Simulation summary

According to r2SCAN, Mo5Ta [P-3m1] has a volume of the conventional unit cell (6 atoms) of 95.83 Å³.
At the LDA level, AgCaCuSi2 [I-4m2] shows a volume of the conventional unit cell of 167.7 Å³, a number of atoms in the cell of 10 and a volume per atom of 16.77 Å³.
According to r2SCAN, EuN4Nb2V [P-3m1] has a volume of the conventional unit cell (Z = 1) of 89.84 Å³.
At the CHGNet 0.3.0 (machine-learned potential) level, CdO4Zn3 [Pm] shows a volume of the conventional unit cell of 107.8 Å³ and a number of atoms in the cell of 8.
According to r2SCAN, Ge16Ni47Rh [I4/mmm] has a volume of the conventional unit cell of 1420 Å³ and a number of atoms in the cell of 128.
At the r²SCAN+D3(BJ) level, HfZr2Se6 [R-3] shows a volume of the conventional unit cell (hexagonal axes, Z = 3) of 686.3 Å³.
At the HSE06 level, AlCo4Nb [F-43m] (remark: doubtful) shows a volume of the conventional unit cell of 320.7 Å³, a number of atoms in the cell of 24 and a volume per atom of 13.36 Å³.
At the r2SCAN level, DyCo(CN)6 [P63/mmc] shows a volume of the conventional unit cell (28 atoms) of 617.7 Å³.